Simulation summary

We ran r2SCAN+rVV10 on Ca3SnI2 in P-3m1 and found that its unit cell volume (6 atoms) is 219.7 Å³.
When triclinic Pt2CoNiGa2 intermetallic in P-1 is calculated with r2SCAN meta-GGA, the unit cell volume (Z = 1) is 80.67 Å³ and the volume per atom is 13.44 Å³.
When tetragonal RbAg2NbO4 (rubidium silver niobium oxide) in I-42m is calculated with HSE06 hybrid DFT, the unit-cell volume (Z = 2) is 279.2 Å³ and the volume per atom is 17.45 Å³.
We ran r2SCAN meta-GGA on MnZnGa in P4/nmm and found that its volume of the unit cell is 92.82 Å³ and its number of atoms in the cell is 6.